formula, space group, functional, volume [Å³ per atom]
Na₂Se₂O₇, P1̄, r2SCAN meta-GGA, 14.0
YCo₂Cu, R3m, r2SCAN meta-GGA, 16.4
EuBi₂S₄, Pnma, r2SCAN meta-GGA, 24.8
Ag₁₃Au₂, P1̄, r2SCAN meta-GGA, 17.3